Calculated properties

According to r2SCAN, TiYGe (space group I4/mmm, no. 139) has a unit-cell volume of 254.0 Å³ and a number of formula units Z of 4. According to PBEsol, BaLi2Al (space group Cmcm) has a unit-cell volume (Z = 4) of 445.5 Å³ and a volume per atom of 27.84 Å³. According to PET-OMat-S (machine-learned potential), Fe4CoAl (space group P4/mmm) has a unit-cell volume of 69.78 Å³ and a number of formula units Z of 1. According to r2SCAN, AlRh2Ca2 (space group C2/c, no. 15) has a unit-cell volume (Z = 4) of 414.4 Å³. According to rev-vdW-DF2, Be2Zr2Te (space group R-3m, no. 166) has a unit-cell volume (hexagonal axes) of 265.5 Å³, a number of formula units Z of 3 and a volume per atom of 17.70 Å³. According to PBEsol, YbCoO3 (space group Pnma) has a unit-cell volume (Z = 4) of 194.3 Å³. At the PBEsol level, CdMg2O3 (space group I4/mmm, no. 139) shows a unit-cell volume of 130.1 Å³ and a number of atoms in the cell of 12. At the rev-vdW-DF2 level, TiSnVS6 (space group Cm, no. 8) shows a unit-cell volume of 353.8 Å³ and a number of atoms in the cell of 18. According to PBE, BaLiB3S6 (space group Cc, no. 9) has a unit-cell volume (44 atoms) of 1020 Å³. At the PET-MAD-S 1.6 (machine-learned potential) level, Sc2GaBN4 (space group Pm, no. 6) shows a unit-cell volume (Z = 1) of 92.91 Å³ and a volume per atom of 11.61 Å³. According to r2SCAN, CuPtY2 (space group P4/mmm, no. 123) has a unit-cell volume of 83.63 Å³ and a number of atoms in the cell of 4. At the PBE level, Pd2NpGe2 (space group I4/mmm, no. 139) shows a unit-cell volume of 187.1 Å³, a number of atoms in the cell of 10 and a volume per atom of 18.71 Å³. At the r2SCAN level, Rh2Ni15La2 (space group R-3m, no. 166) shows a unit-cell volume (hexagonal axes) of 748.4 Å³ and a number of atoms in the cell of 57. According to HISS, Zn2PdRu (space group Fm-3m, no. 225) has a unit-cell volume (16 atoms) of 216.8 Å³. At the PET-MAD-S 1.6 (machine-learned potential) level, Na3PSe4 (space group Pmn21, no. 31) shows a unit-cell volume of 476.8 Å³, a number of atoms in the cell of 16 and a volume per atom of 29.80 Å³. At the LAK level, SrCsCl3 (space group Cm, no. 8) (remark: doubtful) shows a unit-cell volume (10 atoms) of 362.2 Å³ and a volume per atom of 36.22 Å³. At the rVV10 level, GaGeTe (space group C2/m, no. 12) (remark: doubtful: it relaxed to a cell whose proportions differ from the given one's by over 8%) shows a unit-cell volume (12 atoms) of 350.0 Å³. According to rev-vdW-DF2, MoW3Se8 (space group P-6m2, no. 187) has a unit-cell volume (12 atoms) of 247.0 Å³. According to SevenNet-0 (machine-learned potential), ZrHfBa2O6 (space group P4/mmm, no. 123) has a unit-cell volume of 151.2 Å³, a number of atoms in the cell of 10 and a volume per atom of 15.12 Å³. At the PBEsol level, Au3V2 (space group P4/nmm, no. 129) (remark: doubtful) shows a unit-cell volume (10 atoms) of 155.8 Å³. At the EAM (force field) level, Mo3Ta4 (space group C2/m, no. 12) shows a unit-cell volume of 236.7 Å³ and a number of formula units Z of 2. At the r2SCAN+rVV10 level, MoW3S3Se5 (space group P3m1, no. 156) shows a unit-cell volume of 236.0 Å³ and a number of atoms in the cell of 12. At the LDA level, defect chalcopyrite Ga2HgSe4 shows a unit-cell volume (14 atoms) of 340.6 Å³. According to PET-MAD-S 1.6 (machine-learned potential), AgBaSb (space group I41md, no. 109) has a unit-cell volume of 384.4 Å³ and a number of formula units Z of 4.